baddeleyite (ZrO2), Y atom occupying a Zr lattice site neighboring a Hf atom occupying a Zr lattice site
functional: r2SCAN meta-GGA
relative energy of the most stable configuration found at 4.56 Å separation (q = -1, closest pair set to zero): 0.01 eV

AlN, Ti atom occupying an Al lattice site neighboring a Si atom occupying an Al lattice site
functional: r2SCAN meta-GGA
relative energy of the most stable configuration found at 4.37 Å separation (q = +2, closest pair set to zero): -0.18 eV

Ge, Sn at a substitutional site neighboring Sb at a substitutional site
functional: r2SCAN meta-GGA
relative energy of the most stable configuration found at 4.01 Å separation (q = +1, closest pair set to zero): 0.01 eV
relative energy of the most stable configuration found at 4.71 Å separation (q = +1, closest pair set to zero): -0.01 eV
relative energy of the most stable configuration found at 5.68 Å separation (q = +1, closest pair set to zero): 0.00 eV